* Y2InN3 [P-3m1]: optB88-vdW lowest zone-center optical phonon frequency (negative if imaginary) 92.94 cm-1
* B3 AlAs, +4.5% strain applied along the [001] axis: GGA-PBE lowest zone-center optical phonon frequency (negative if imaginary) 337.4 cm-1
* InAl2As2Sb [I-4m2]: PET-OMAD-S+D3(BJ) (machine-learned potential) lowest zone-center optical phonon frequency (negative if imaginary) 56.87 cm-1
* InScO3 [R-3c]: r2SCAN meta-GGA lowest zone-center optical phonon frequency (negative if imaginary) -159.0 cm-1
* alpha-MoB2, pressure: 16 GPa: GGA-PBEsol lowest zone-center optical phonon frequency (negative if imaginary) 332.3 cm-1
* vacancy-ordered double perovskite Cs2TiCl6, -0.8% (001) biaxial strain: GGA-PBEsol lowest zone-center optical phonon frequency (negative if imaginary) 49.29 cm-1
* zinc-blende ZnSe, -2% (111) biaxial strain: PET-OMat-S+D3(BJ) (machine-learned potential) lowest zone-center optical phonon frequency (negative if imaginary) 218.1 cm-1
* Nb3WAl2C2 [P3m1]: r2SCAN meta-GGA lowest zone-center optical phonon frequency (negative if imaginary) 77.89 cm-1
* TaW2C3 [P-6m2]: GGA-PBEsol lowest zone-center optical phonon frequency (negative if imaginary) 127.6 cm-1
* Al3PAs2 [I-4m2]: PET-OMAD-S (machine-learned potential) lowest zone-center optical phonon frequency (negative if imaginary) 83.04 cm-1, lattice thermal conductivity (κ_xx + κ_yy + κ_zz)/3 at room temperature 41.03 W/m-K, phonon thermal conductivity perpendicular to the c-axis at room temperature 44.80 W/m-K, directionally averaged lattice thermal conductivity at room temperature without isotope scattering 41.03 W/m-K
* cassiterite (SnO2), -2% (001) biaxial strain: PBEsol+D3 lowest zone-center optical phonon frequency (negative if imaginary) -52.13 cm-1
* CdBeSSe [P3m1]: GGA-PBEsol lowest zone-center optical phonon frequency (negative if imaginary) 63.21 cm-1, average ε_∞ 6.276, zero-frequency electronic refractive index (directional average) 2.505
* Pb2F2ClBr [P4mm], -3% strain applied along the [100] axis: GGA-PBE lowest zone-center optical phonon frequency (negative if imaginary) 27.22 cm-1, average ε_∞ 4.734, zero-frequency electronic refractive index (directional average) 2.176
* Na2CuO2 [I4/mmm]: SevenNet-l3i5 (machine-learned potential) lowest zone-center optical phonon frequency (negative if imaginary) 122.1 cm-1
* Li2CuPb [F-43m]: r2SCAN meta-GGA lowest zone-center optical phonon frequency (negative if imaginary) 120.7 cm-1
* 2H-SiC: GGA-PBEsol lowest zone-center optical phonon frequency (negative if imaginary) 253.3 cm-1, lattice thermal conductivity (κ_xx + κ_yy + κ_zz)/3 at room temperature 489.1 W/m-K, phonon thermal conductivity perpendicular to the c-axis at room temperature 513.7 W/m-K, c-axis phonon thermal conductivity κ_ph at room temperature 439.9 W/m-K, directionally averaged lattice thermal conductivity at room temperature without isotope scattering 553.9 W/m-K; vs lab value: SiC (4H, P63mc): thermal conductivity 4.9 W/(cm K) (298 K, high purity), thermal conductivity 345 W/(m K) (single crystal, along c, 300 K, semi-insulating); SiC (6H, P63mc): thermal conductivity 490 W/(m K) (single crystal, in the basal plane, 300 K, high purity)
* beta-brass (CuZn) [Pm-3m], +2% (111) biaxial strain: GGA-PBEsol lowest zone-center optical phonon frequency (negative if imaginary) 186.4 cm-1
* delafossite CuInO2, pressure: 6 GPa: GGA-PBEsol lowest zone-center optical phonon frequency (negative if imaginary) 124.0 cm-1, lattice thermal conductivity (κ_xx + κ_yy + κ_zz)/3 at room temperature 24.57 W/m-K, phonon thermal conductivity perpendicular to the c-axis at room temperature 24.46 W/m-K, c-axis phonon thermal conductivity κ_ph at room temperature 24.79 W/m-K, directionally averaged lattice thermal conductivity at room temperature without isotope scattering 24.87 W/m-K
* V3Co [Pm-3n]: GGA-PBEsol lowest zone-center optical phonon frequency (negative if imaginary) 169.2 cm-1
* CuAlTe2 [R-3m]: GGA-PBEsol lowest zone-center optical phonon frequency (negative if imaginary) 54.19 cm-1
* Rb2PtGe2 [P-3m1]: GGA-PBEsol lowest zone-center optical phonon frequency (negative if imaginary) 18.58 cm-1
* ZrNCl [R-3m], pressure: 3 GPa: PBE+D3(BJ) lowest zone-center optical phonon frequency (negative if imaginary) 130.9 cm-1, lattice thermal conductivity (κ_xx + κ_yy + κ_zz)/3 at room temperature 14.18 W/m-K, phonon thermal conductivity perpendicular to the c-axis at room temperature 19.51 W/m-K, c-axis phonon thermal conductivity κ_ph at room temperature 3.521 W/m-K, directionally averaged lattice thermal conductivity at room temperature without isotope scattering 15.11 W/m-K
* LiLu4AlS8 [F-43m]: MACE-MPA-0 (machine-learned potential) lowest zone-center optical phonon frequency (negative if imaginary) 43.67 cm-1
* InAl3N4 [P3m1]: GGA-PBEsol lowest zone-center optical phonon frequency (negative if imaginary) 93.96 cm-1, lattice thermal conductivity (κ_xx + κ_yy + κ_zz)/3 at room temperature 92.53 W/m-K, phonon thermal conductivity perpendicular to the c-axis at room temperature 119.5 W/m-K, c-axis phonon thermal conductivity κ_ph at room temperature 38.59 W/m-K, directionally averaged lattice thermal conductivity at room temperature without isotope scattering 93.05 W/m-K